[HSEsol] MnGeF6 in P-1: unit-cell volume (8 atoms) = 105.7 Å³, volume per atom = 13.21 Å³
[r2SCAN] NbGe2 in No. 62: unit cell volume = 204.3 Å³, number of atoms in the cell = 12
[r²SCAN+rVV10] ZnIn10Al8SiP20 in No. 1: unit-cell volume (40 atoms) = 902.4 Å³, volume per atom = 22.56 Å³
[r2SCAN] Cs2Rb2OIBr in I4mm: volume of the conventional unit cell (Z = 2) = 580.3 Å³
[r²SCAN+rVV10] TlP4Cl in No. 11: unit cell volume (Z = 2) = 299.6 Å³, volume per atom = 24.97 Å³
[r2SCAN] Co12Ga3Ge in No. 166: unit cell volume (hexagonal axes) = 546.2 Å³, number of atoms in the cell = 48
[r²SCAN+rVV10] PbY5Te4 in I4/m: cell volume V (Z = 2) = 587.4 Å³, volume per atom = 29.37 Å³
[HSE06] SrMgAg2 in No. 166: unit cell volume (hexagonal axes, 12 atoms) = 323.3 Å³
[r2SCAN] Ca2NbO4 in No. 139: unit cell volume (Z = 2) = 189.2 Å³
[r2SCAN] TaMnRh2 in P4/mmm (remark: doubtful: it relaxed to a cell whose proportions differ from the given one's by over 8%): cell volume V = 58.95 Å³, number of atoms in the cell = 4
[r2SCAN] Tl2SnS3 in No. 62: volume of the conventional unit cell = 689.0 Å³, number of atoms in the cell = 24
[r²SCAN+rVV10] Ba2PI in No. 164: conventional cell volume (4 atoms) = 158.3 Å³
[r2SCAN] hexagonal Na3Bi in No. 194: conventional cell volume = 235.7 Å³, number of formula units Z = 2
[r²SCAN+SOC] Ti6MoCu in No. 65: unit cell volume (Z = 2) = 257.8 Å³
[r2SCAN] ordered HgSnAs0.5Sb1.5 in No. 5: unit-cell volume = 532.7 Å³, number of atoms in the cell = 16
[PET-OMat-S+D3(BJ) (machine-learned potential)] Bi2S3 in No. 15: conventional cell volume (Z = 4) = 542.8 Å³
[PBE+D3(BJ)] Al2SeS in No. 160 (remark: doubtful): volume of the conventional unit cell (hexagonal axes) = 275.5 Å³, number of formula units Z = 3
[N12] TaWZr2C4 in No. 166: unit-cell volume (hexagonal axes, Z = 3) = 270.9 Å³, volume per atom = 11.29 Å³
[r²SCAN+U] VOBrF in No. 99: unit cell volume = 308.8 Å³, number of atoms in the cell = 16
[PBE] CoPtSi2 in No. 4: volume of the unit cell (Z = 2) = 102.7 Å³
[SCAN] ε-TeI4: unit cell volume (Z = 16) = 3543 Å³
[r2SCAN] HfTa2N2 in No. 166: volume of the conventional unit cell (hexagonal axes, 15 atoms) = 189.8 Å³
[SevenNet-0 (machine-learned potential)] NiRhCo in No. 156: unit cell volume = 36.79 Å³, number of formula units Z = 1
[MS0] Rh2CdHg3 in Cmmm: volume of the conventional unit cell (12 atoms) = 211.7 Å³
[r2SCAN] LiSrIrH6 in F-43m: cell volume (36 atoms) = 391.3 Å³
[B3LYP] Ba2B6O9(OH)4 in No. 4: volume of the unit cell (50 atoms) = 517.5 Å³
[LDA] WSSe in No. 160: unit-cell volume (hexagonal axes) = 164.5 Å³, number of formula units Z = 3
[rigid-ion Morse (force field)] cuprite (Cu2O): unit-cell volume (Z = 2) = 77.87 Å³, volume per atom = 12.98 Å³
[r2SCAN] RuCo2Ga4 in I4/mmm: unit cell volume (Z = 2) = 191.8 Å³, volume per atom = 13.70 Å³
[r2SCAN] ThPtSb3 in Pbcm: unit cell volume = 1028 Å³, number of atoms in the cell = 40
[r2SCAN] RbNaHfO3 in No. 63: volume of the unit cell = 397.9 Å³, number of atoms in the cell = 24
[PBEsol] BaLu2O4 in No. 63: unit cell volume = 412.0 Å³, number of atoms in the cell = 28